Calculated properties

| crystal | space group | system | theory | formation energy before relaxation [eV] | Δμ_tot [Bohr magnetons] |
|---|---|---|---|---|---|
| orthorhombic V₃SiC | #63 | neutral vanadium vacancy, 4c site (0, 0.05, 0.25), under V-rich conditions | r2SCAN meta-GGA | 3.52 | 0.0 |